With r2SCAN+rVV10, we obtain for Nb2SiTe4 (P2/m) a 4d-projected local density of states at the Fermi level per eV per niobium atom of 0.54, a 3p-projected local density of states at the Fermi level per eV per silicon atom of 0.048, a 5s-projected local density of states at the Fermi level per eV per tellurium atom of 0.004 and a 5p-projected local density of states at the Fermi level per eV per tellurium atom of 0.12. Calculations on LaPd2Sn2 (I4/mmm) with r2SCAN yield a 5d-projected local density of states at the Fermi level per eV per lanthanum atom of 0.87, a 4f-projected local density of states at the Fermi level per eV per lanthanum atom of 0.086, a 4d-projected local density of states at the Fermi level per eV per palladium atom of 0.27, a 5s-projected local density of states at the Fermi level per eV per tin atom of 0.052 and a 5p-projected local density of states at the Fermi level per eV per tin atom of 0.39. Calculations on V2CuAl (I4/mmm) with r2SCAN yield a 3d-projected local density of states at the Fermi level per eV per vanadium atom of 0.78, a 3d-projected local density of states at the Fermi level per eV per copper atom of 0.13 and a 3p-projected local density of states at the Fermi level per eV per aluminum atom of 0.18. Calculations on LaAcNi2Sb2 (#164) with r2SCAN yield a 5d-projected local density of states at the Fermi level per eV per lanthanum atom of 0.44, a 4f-projected local density of states at the Fermi level per eV per lanthanum atom of 0.045, a 6d-projected local density of states at the Fermi level per eV per actinium atom of 0.53, a 5f-projected local density of states at the Fermi level per eV per actinium atom of 0.040, a 3d-projected local density of states at the Fermi level per eV per nickel atom of 0.22 and a 5s-projected local density of states at the Fermi level per eV per antimony atom of 0.002. Calculations on CaZn4Al2 (#139) with r2SCAN yield a 3d-projected local density of states at the Fermi level per eV per calcium atom of 0.40, a 3d-projected local density of states at the Fermi level per eV per zinc atom of 0.013 and a 3p-projected local density of states at the Fermi level per eV per aluminum atom of 0.26. Calculations on CrPd3Au4 (#71) with r2SCAN yield a 3d-projected local density of states at the Fermi level per eV per chromium atom of 1.05, a 4d-projected local density of states at the Fermi level per eV per palladium atom of 0.35 and a 5d-projected local density of states at the Fermi level per eV per gold atom of 0.10. With r2SCAN, we obtain for Sc5TiAu6 (Immm) a 3d-projected local density of states at the Fermi level per eV per scandium atom of 0.80, a 3d-projected local density of states at the Fermi level per eV per titanium atom of 1.36 and a 5d-projected local density of states at the Fermi level per eV per gold atom of 0.091. With r2SCAN, we obtain for VMnGa2 (#123) a 3d-projected local density of states at the Fermi level per eV per vanadium atom of 0.67, a 3d-projected local density of states at the Fermi level per eV per manganese atom of 0.46, a 4s-projected local density of states at the Fermi level per eV per gallium atom of 0.008 and a 4p-projected local density of states at the Fermi level per eV per gallium atom of 0.085. With r2SCAN, we obtain for Y3RhGa3 (#12) a 4d-projected local density of states at the Fermi level per eV per yttrium atom of 0.57, a 4d-projected local density of states at the Fermi level per eV per rhodium atom of 0.30, a 4s-projected local density of states at the Fermi level per eV per gallium atom of 0.016 and a 4p-projected local density of states at the Fermi level per eV per gallium atom of 0.31. With r2SCAN+rVV10, we obtain for FeWTe2 (#156) a 3d-projected local density of states at the Fermi level per eV per iron atom of 0.024, a 5d-projected local density of states at the Fermi level per eV per tungsten atom of 0.005, a 5s-projected local density of states at the Fermi level per eV per tellurium atom of 0.00 and a 5p-projected local density of states at the Fermi level per eV per tellurium atom of 0.007. With r2SCAN, we obtain for Ca2Ag3GaAl4 (#115) a 3d-projected local density of states at the Fermi level per eV per calcium atom of 0.43, a 4d-projected local density of states at the Fermi level per eV per silver atom of 0.072, a 4s-projected local density of states at the Fermi level per eV per gallium atom of 0.036, a 4p-projected local density of states at the Fermi level per eV per gallium atom of 0.32 and a 3p-projected local density of states at the Fermi level per eV per aluminum atom of 0.54. Calculations on CaRhPdP2 (#119) with r2SCAN yield a 3d-projected local density of states at the Fermi level per eV per calcium atom of 0.26, a 4d-projected local density of states at the Fermi level per eV per rhodium atom of 0.87, a 4d-projected local density of states at the Fermi level per eV per palladium atom of 0.41 and a 3p-projected local density of states at the Fermi level per eV per phosphorus atom of 0.30. With r2SCAN, we obtain for Sr2Pt4GaGe3 (P-4m2) a 4d-projected local density of states at the Fermi level per eV per strontium atom of 0.47, a 5d-projected local density of states at the Fermi level per eV per platinum atom of 0.35, a 4s-projected local density of states at the Fermi level per eV per gallium atom of 0.041, a 4p-projected local density of states at the Fermi level per eV per gallium atom of 0.49, a 4s-projected local density of states at the Fermi level per eV per germanium atom of 0.059 and a 4p-projected local density of states at the Fermi level per eV per germanium atom of 0.49. With r2SCAN, we obtain for BaNi2In5 (Immm) a 5d-projected local density of states at the Fermi level per eV per barium atom of 0.27, a 3d-projected local density of states at the Fermi level per eV per nickel atom of 0.36, a 5s-projected local density of states at the Fermi level per eV per indium atom of 0.037 and a 5p-projected local density of states at the Fermi level per eV per indium atom of 0.23. With r2SCAN, we obtain for Mg2Pd3Sn2 (#160) a 4d-projected local density of states at the Fermi level per eV per palladium atom of 0.25, a 5s-projected local density of states at the Fermi level per eV per tin atom of 0.083 and a 5p-projected local density of states at the Fermi level per eV per tin atom of 0.62. Calculations on SrRh2B2N (I4/mmm) with r2SCAN yield a 4d-projected local density of states at the Fermi level per eV per strontium atom of 0.087, a 4d-projected local density of states at the Fermi level per eV per rhodium atom of 0.42, a 2p-projected local density of states at the Fermi level per eV per boron atom of 0.14 and a 2p-projected local density of states at the Fermi level per eV per nitrogen atom of 0.075. Calculations on Ca2Zn3Al5 (#72) with r2SCAN yield a 3d-projected local density of states at the Fermi level per eV per calcium atom of 0.31, a 3d-projected local density of states at the Fermi level per eV per zinc atom of 0.011 and a 3p-projected local density of states at the Fermi level per eV per aluminum atom of 0.36. Calculations on Ca2Au3Zn4Sn (#115) with r2SCAN yield a 3d-projected local density of states at the Fermi level per eV per calcium atom of 0.56, a 5d-projected local density of states at the Fermi level per eV per gold atom of 0.066, a 3d-projected local density of states at the Fermi level per eV per zinc atom of 0.007, a 5s-projected local density of states at the Fermi level per eV per tin atom of 0.061 and a 5p-projected local density of states at the Fermi level per eV per tin atom of 0.42. Calculations on Ta2FeNi9 (#123) with r2SCAN yield a 5d-projected local density of states at the Fermi level per eV per tantalum atom of 0.99, a 3d-projected local density of states at the Fermi level per eV per iron atom of 1.64 and a 3d-projected local density of states at the Fermi level per eV per nickel atom of 0.38. With r2SCAN, we obtain for Mn2Ni9Bi (#123) a 3d-projected local density of states at the Fermi level per eV per manganese atom of 0.20, a 3d-projected local density of states at the Fermi level per eV per nickel atom of 0.53, a 6s-projected local density of states at the Fermi level per eV per bismuth atom of 0.037 and a 6p-projected local density of states at the Fermi level per eV per bismuth atom of 0.30. With r2SCAN, we obtain for Sc2HfIr9 (P4/mmm) a 3d-projected local density of states at the Fermi level per eV per scandium atom of 0.63, a 5d-projected local density of states at the Fermi level per eV per hafnium atom of 0.53 and a 5d-projected local density of states at the Fermi level per eV per iridium atom of 0.93. Calculations on Y2IrGa (#123) with r2SCAN yield a 4d-projected local density of states at the Fermi level per eV per yttrium atom of 0.36, a 5d-projected local density of states at the Fermi level per eV per iridium atom of 0.47, a 4s-projected local density of states at the Fermi level per eV per gallium atom of 0.043 and a 4p-projected local density of states at the Fermi level per eV per gallium atom of 0.31. With r2SCAN+rVV10, we obtain for In2USnTe4 (P2/m) a 5s-projected local density of states at the Fermi level per eV per tellurium atom of 0.010 and a 5p-projected local density of states at the Fermi level per eV per tellurium atom of 0.23. Calculations on C (R-3m) with r2SCAN+rVV10 yield a 2p-projected local density of states at the Fermi level per eV per carbon atom of 0.011. With r2SCAN+U, we obtain for Sr4CrRe2O12 (#166) a 4d-projected local density of states at the Fermi level per eV per strontium atom of 0.046, a 3d-projected local density of states at the Fermi level per eV per chromium atom of 0.17, a 5d-projected local density of states at the Fermi level per eV per rhenium atom of 1.03 and a 2p-projected local density of states at the Fermi level per eV per oxygen atom of 0.11. With r2SCAN, we obtain for Sc5Te (#8) a 3d-projected local density of states at the Fermi level per eV per scandium atom of 0.69, a 5s-projected local density of states at the Fermi level per eV per tellurium atom of 0.005 and a 5p-projected local density of states at the Fermi level per eV per tellurium atom of 0.051. Calculations on Y3TaN4 (#65) with r2SCAN yield a 4d-projected local density of states at the Fermi level per eV per yttrium atom of 0.24, a 5d-projected local density of states at the Fermi level per eV per tantalum atom of 0.57 and a 2p-projected local density of states at the Fermi level per eV per nitrogen atom of 0.083. With r2SCAN, we obtain for Y2RuGa (#123) a 4d-projected local density of states at the Fermi level per eV per yttrium atom of 0.39, a 4d-projected local density of states at the Fermi level per eV per ruthenium atom of 0.36, a 4s-projected local density of states at the Fermi level per eV per gallium atom of 0.019 and a 4p-projected local density of states at the Fermi level per eV per gallium atom of 0.34. Calculations on Ti3TaZn (C2/m) with r2SCAN yield a 3d-projected local density of states at the Fermi level per eV per titanium atom of 0.91, a 5d-projected local density of states at the Fermi level per eV per tantalum atom of 0.78 and a 3d-projected local density of states at the Fermi level per eV per zinc atom of 0.015. With r2SCAN, we obtain for Ba2Pd3Si5 (#72) a 5d-projected local density of states at the Fermi level per eV per barium atom of 0.44, a 4d-projected local density of states at the Fermi level per eV per palladium atom of 0.21 and a 3p-projected local density of states at the Fermi level per eV per silicon atom of 0.41. With r2SCAN, we obtain for Zr2Mo3Cr (#166) a 4d-projected local density of states at the Fermi level per eV per zirconium atom of 0.47, a 4d-projected local density of states at the Fermi level per eV per molybdenum atom of 0.46 and a 3d-projected local density of states at the Fermi level per eV per chromium atom of 0.54. Calculations on Y6CoS4 (#63) with r2SCAN yield a 4d-projected local density of states at the Fermi level per eV per yttrium atom of 0.56, a 3d-projected local density of states at the Fermi level per eV per cobalt atom of 0.41 and a 3p-projected local density of states at the Fermi level per eV per sulfur atom of 0.066.